Computed values

Calculations on La6Sb5S (space group C2/m) with r2SCAN+rVV10 yield a 5d orbital population per La atom (occupied states) of 2.0, a 4f orbital population per La atom (occupied states) of 0.2, an occupied La 4f band center relative to the Fermi level of -1.78 eV, a 5s orbital population per Sb atom (occupied states) of 1.5, an occupied Sb 5s band center relative to the Fermi level of -8.97 eV and a 5p orbital population per Sb atom (occupied states) of 3.7.
With DFT-r2SCAN, we obtain for Th2N2Se (space group P-3m1) a K/G of 1.94, a compressional wave velocity of 4.71 km/s, a S-wave velocity VS of 2.61 km/s, an average elastic wave velocity vm of 2.90 km/s, a Debye characteristic temperature of 317 K and a lower limit of lattice thermal conductivity of 0.74 W/(m K).
With GFN1-xTB (tight binding), we obtain for cubic TiC (uniaxially strained by +1% along [111]) a lowest optical phonon frequency at Γ (imaginary shown as negative) of 374.6 cm-1.
With DFT-r2SCAN, we obtain for the (110) surface plane of cubic CuPd2Mg (space group Fm-3m, No. 225) (outermost layer CuPd2Mg, subsurface CuPd2Mg) a displacement of surface magnesium atoms away from the middle of the slab of 0.15 Å, a displacement of surface palladium atoms away from the middle of the slab of -0.11 Å and a displacement of surface copper atoms away from the middle of the slab of -0.03 Å.
With DFT-r2SCAN, we obtain for γ-InSe (space group R3m) a NLO coefficient d_powder of 27.2 pm/V, a maximum SHG coefficient d for parallel pump and harmonic polarizations of 38.6 pm/V and a Miller coefficient of 0.113 pm/V.
With CCSD(T) embedded in RPA+, we obtain for migration of the Ti interstitial in ZrSiO4 (zircon-type, charge state +4) (remark: In r2SCAN a form with the displaced host atom further from the guest, or the host further rearranged, lies up to 0.6 eV below the lowest compact form; this method missed its lab check) a migration energy barrier in the [0 0 1] direction of 0.69 eV.
Calculations on hexagonal CdLiP (space group P6_3mc, No. 186) with DFT-PBEsol yield a lowest optical phonon frequency at Γ (imaginary shown as negative) of 67.05 cm-1.
Calculations on triclinic C3H12N12O3 (space group P-1, No. 2) with r2SCAN+rVV10 yield a Bader partial charge averaged over C sites of 1.23 e, a Bader partial charge averaged over H sites of 0.36 e, a Bader partial charge averaged over O sites of -0.60 e and a Bader partial charge averaged over N sites of -0.51 e.